Formula; Space group; Functional; Result
trigonal As2 Hg1 O6; P-31m; MACE-MPA-0 (machine-learned potential); "unit cell volume 109.0 Å³; number of atoms in the cell 9"
tetragonal hafnium zirconium titanium oxide (HfZrTi2O8); P-4m2; PBEsol; "unit cell volume 123.9 Å³; number of atoms in the cell 12"
TiGaAl2; I4/mmm; LDA; "unit cell volume 120.1 Å³; number of formula units Z 2; volume per atom 15.01 Å³"
rhombohedral intermetallic PtBiSn6; R-3; vdW-DF3-opt2; "unit cell volume (hexagonal axes, Z = 3) 664.9 Å³; volume per atom 27.70 Å³"
CeIrSb; Pnma; r²SCAN; unit cell volume (12 atoms) 263.8 Å³
orthorhombic magnesium zinc oxide (MgZnO2); Pna2_1; r²SCAN; "unit cell volume 189.1 Å³; number of atoms in the cell 16"
tetragonal Ge1 O8 Si1 Zr2; I-4; rigid-ion Morse (force field); "unit cell volume 246.0 Å³; number of formula units Z 2"
Ag2ZnSnSeS3; Cm; r²SCAN; "unit cell volume 378.9 Å³; number of formula units Z 2"
orthorhombic ytterbium tungsten oxide (YbWO4); Pbcn; r²SCAN; "unit cell volume 318.0 Å³; number of formula units Z 4"
tetragonal zirconium niobium carbide (Zr4NbC5); I4/m; r²SCAN; "unit cell volume (20 atoms) 253.0 Å³; volume per atom 12.65 Å³"
cubic rubidium neptunium oxide (RbNpO3); Pm-3m; r²SCAN; "unit cell volume 80.00 Å³; number of formula units Z 1; volume per atom 16.00 Å³"
ZrTiS4; P21212; GFN1-xTB (tight binding); "unit cell volume 236.9 Å³; number of atoms in the cell 12"
rhombohedral iridium telluride (Ir3Te4); R-3m; rev-vdW-DF2; "unit cell volume (hexagonal axes) 493.1 Å³; number of atoms in the cell 21"
orthorhombic strontium gold oxide (Sr3Au2O6); Amm2; r²SCAN; unit cell volume (Z = 2) 366.3 Å³
ScAu; Pmma; r²SCAN; "unit cell volume (4 atoms) 77.45 Å³; volume per atom 19.36 Å³"
Al4TeSeP2; Fmm2; PBEsol; unit cell volume (32 atoms) 665.8 Å³